Formula, Space group, Method, Elastic constant C11 [GPa], Elastic constant C12 [GPa], Elastic constant C13 [GPa], Elastic constant C33 [GPa], Elastic constant C44 [GPa]
Nb8Ta, "I4/mmm, No. 139", MACE-MPA-0 (machine-learned potential), 234.3, 126.0, 127.0, 232.9, -10.74